ZnBe3Te4 (P-43m), F on Te's site, in the growth that favours it most
functional: r²SCAN with HSE06 band edges
formation energy for E_F in the middle of the band gap: 2.89 eV

C14H20CoN10O8 (P-1)
functional: r²SCAN+rVV10
Co 3d electron count per atom (filled states): 7.2
occupied Co 3d band center relative to the valence band maximum: -1.75 eV
C 2p electron count per atom (filled states): 2.2
occupied C 2p band center relative to the valence band maximum: -6.82 eV
O 2p electron count per atom (filled states): 4.9
occupied O 2p band center relative to the valence band maximum: -5.29 eV

VCdTl2F6 (Fm-3m, no. 225)
functional: r²SCAN+U
E_hull: 30 meV/atom
ρ_calc: 7.18 g cm⁻³
DFT+SOC formation energy: -2.397 eV per atom

SnGeTe2 (Pm, no. 6), n-type carriers
functional: r²SCAN with spin–orbit coupling
remark: The undoped crystal's own electrons and holes change the coefficient by 10 μV/K or more up to 10¹⁸ per cm³ at 300 K, up to 10¹⁹ at 600 K and up to 10²⁰ at 900 K, and the second set's often at heavier doping and lower temperature too. Those values, of which some even have their sign reversed, hang on the gap, and on giving electrons and holes the same relaxation time. r2SCAN usually makes a gap too narrow. HSE06 gives these bands a gap of 0.16 eV
thermopower at 300 K for a doping level of 1e+19 cm⁻³: -130 uV/K
thermopower at 300 K for a doping level of 1e+20 cm⁻³: -90 uV/K
thermopower at 300 K for a doping level of 1e+21 cm⁻³: -53 uV/K

CsNaBi (P-1)
functional: r²SCAN+rVV10
abs(C_Q) for Na: 3.17 MHz
highest nuclear quadrupole resonance frequency of sodium: 1.62 MHz
principal EFG component V_zz at the Bi site: 105 ×10²¹ V/m²
(V_xx − V_yy)/V_zz at the Bi site: 0.14
abs(C_Q) for Bi: 1075 MHz
highest nuclear quadrupole resonance frequency of bismuth: 179 MHz

Ru3Ni3Nb2 (Pmmm, no. 47)
functional: DFT (r2SCAN)
reflectivity at 450 nm: 64 %
reflectivity at 550 nm: 66 %
reflectivity at 633 nm: 65 %
reflectivity at 650 nm: 65 %

Cu2Ni5Fe (I4/mmm, no. 139)
functional: DFT (r2SCAN)
principal EFG component V_zz at the Fe site: -1.26 ×10²¹ V/m²
(V_xx − V_yy)/V_zz at the Fe site: 0.00
principal EFG component V_zz at the Cu site: 0.41 ×10²¹ V/m²
(V_xx − V_yy)/V_zz at the Cu site: 0.00
abs(C_Q) for Cu: 2.16 MHz
highest nuclear quadrupole resonance frequency of copper: 1.08 MHz

U3Sb4 (I-43d), +2.4% biaxial strain in the (111) plane
functional: DFT (r2SCAN)
net magnetization: 0.92 μ_B/atom
measured: unstrained U3Sb4 (Th3P4 type, I-43d): saturation moment per atom 0.686 μB

GaSe (0001) (P6_3/mmc) covered by SrIn2O4 (001), coincidence cell 2
functional: r²SCAN+rVV10
work of interfacial separation: 0.442 J/m2
minimum interfacial distance: 3.01 angstrom
interface dipole potential step ΔV: 0.0707 eV

Ni3ZrSc2 (Cmmm, no. 65)
functional: DFT (r2SCAN)
average interband ε₂ between 800 and 2500 nm: 20

C9H19Br2N3O5Pt (P-1, no. 2)
functional: r²SCAN+rVV10
mean atoms-in-molecules (AIM) charge on N: -1.17 e
mean atoms-in-molecules (AIM) charge on H: 0.18 e
mean atoms-in-molecules (AIM) charge on Pt: 1.24 e
mean atoms-in-molecules (AIM) charge on C: 0.61 e
mean atoms-in-molecules (AIM) charge on O: -1.20 e
mean atoms-in-molecules (AIM) charge on Br: -0.36 e

Bi2GaCa (P4/mmm, no. 123)
functional: r²SCAN+rVV10
unscreened intraband plasma energy: 6.76 eV
lowest unscreened intraband plasma energy over electric-field directions: 4.27 eV
energy of the lowest plasmon mode: 12.82 eV
−ε′/ε″ (633 nm): 1.1
total solar absorptance of an opaque surface: 23 %
light transmittance τ_v of a 10 nm layer: 21 %

NaHS3 (P2_1, no. 4)
functional: DFT (r2SCAN)
principal EFG component V_zz at the Na site: -0.49 ×10²¹ V/m²
(V_xx − V_yy)/V_zz at the Na site: 0.79
abs(C_Q) for Na: 1.23 MHz
highest nuclear quadrupole resonance frequency of sodium: 0.678 MHz
principal EFG component V_zz at the H site: 1.22 ×10²¹ V/m²
(V_xx − V_yy)/V_zz at the H site: 0.19

Zn3MgSe4 (P-43m, no. 215)
functional: DFT (r2SCAN)
high-frequency dielectric constant ε_∞: 5.78
lattice contribution to the static dielectric constant: 2.99
index of refraction: 2.40
refractive index anisotropy (Δn): 0.000
electronic zero-frequency reflectivity R(0): 0.170
electronic polarisability: 27.7 Å³ per formula unit

Zn2SnAs3 (Cm)
functional: DFT (r2SCAN)
unit-cell parameter a: 7.056 angstrom
b lattice parameter: 12.30 angstrom
unit-cell edge length c: 4.090 angstrom
ρ_calc: 5.439 g cm⁻³
mean nearest-neighbor separation: 2.474 angstrom
conventional unit-cell parameter β: 125.4 deg

Au3Pt2Ba3 (Cmcm, no. 63)
functional: DFT (r2SCAN)
imaginary part of the interband dielectric function at 3 eV: 10
imaginary part of the interband dielectric function at 5 eV: 4.5

Tl2SrPuCl8 (P-1)
functional: r²SCAN+U
nearest-neighbour bond length d(Pu–Cl): 2.56 angstrom
nearest-neighbour bond length d(Sr–Cl): 2.84 angstrom
nearest-neighbour bond length d(Tl–Cl): 2.98 angstrom

ZrIn2F11 (Ibam, no. 72)
functional: r²SCAN shifted to the HSE06 gap
energy at which direct absorption first reaches 1 per micrometre: 3.12 eV
calculated E_onset − E_g: 0.11 eV
energy at which direct absorption first reaches 10 per micrometre: 3.35 eV
direct contribution to the absorption coefficient at 589 nm: 0.00 per μm
ideal solar cell efficiency for a 0.5 μm thick absorber with direct absorption only: 3.1 %

C12H8Br2O (Ccc2, no. 37)
functional: r²SCAN+rVV10 shifted to the HSE06 gap
a-axis refractive index at 589 nm: 1.65
refractive index along the b axis at 589 nm: 2.09
RI at 589 nm (along c): 1.87

Ga4Sb3As (P-43m), interstitial H, in the growth that favours it most
functional: r²SCAN+rVV10 with HSE06 band edges
remark: further charges may be stable
formation energy for E_F in the middle of the band gap: 1.82 eV

Al2Co (P4/mmm, no. 123)
functional: DFT (r2SCAN)
formation energy per atom: -0.37 eV per atom

Mg7Ni2In2 (Immm)
functional: DFT (r2SCAN)
ρλ along the worst axis: 16.3 ×10⁻¹⁶ Ω m²

Fe3Mo2B2 (Cmmm, no. 65)
functional: DFT (r2SCAN)
ρλ along the worst axis: 17.3 ×10⁻¹⁶ Ω m²
spin polarization of the current: 54 %

Hf2Y2N3 (C2/m, no. 12)
functional: DFT (r2SCAN)
ρλ along the worst axis: 43.4 ×10⁻¹⁶ Ω m²

VPdF6 (P-1, no. 2)
functional: r²SCAN+U
net magnetization: 0.00 μ_B/atom

Ga2Au2CaSr (P-3m1, no. 164), -1.5% uniaxial strain along [1-100]
functional: DFT-PBEsol
wavenumber of the lowest-lying optical phonon at the Brillouin zone centre (negative if imaginary): 57.80 cm^-1

HgTlCsS2 (P2/c, no. 13)
functional: r²SCAN+rVV10
Cs 5p electron count per atom (filled states): 6.0
occupied Cs 5p band center relative to the valence band maximum: -8.37 eV
Tl 6s electron count per atom (filled states): 1.8
occupied Tl 6s band center relative to the valence band maximum: -4.61 eV
Tl 6p electron count per atom (filled states): 1.3
Hg 5d electron count per atom (filled states): 9.9

strontium trisulfide (SrS3) (Aea2, no. 41)
functional: r²SCAN+rVV10
ρ_calc: 3.11 g cm⁻³
E_compound − E_competing phases: 22 meV/atom
E_coh: 4.02 eV per atom

Mo3UCs2O12 (P2/c, no. 13)
functional: r²SCAN+U shifted to the HSE06 gap
long-wavelength limit of the optical refractive index n_∞: 2.45
high-frequency dielectric constant ε_∞: 6.01
n(589 nm): 2.38
long-wavelength refractive-index anisotropy: 0.126
refractive-index anisotropy at 589 nm: 0.564
energy at which direct absorption first reaches 1 per micrometre: 1.66 eV

SrSiAs2 (I-42d, no. 122), (211) facet
functional: r²SCAN+rVV10
surface energy σ: 0.83 J/m2

Ga2FeHf (Pnma, no. 62)
functional: DFT (r2SCAN)
net magnetization: 0.00 μ_B/atom

Co2Sc6Si (Immm, no. 71)
functional: DFT (r2SCAN)
bulk modulus: 86 GPa